DFT results

With HSE, we obtain for Na6CoSe4(10-10) (#186) (Na-terminated, with 2 Na beneath, from the bulk band edges) a surface electron affinity of 1.4 eV.
Calculations on YRhWO6 (#163) with r²SCAN yield a ΔEf of -2.2 eV/atom.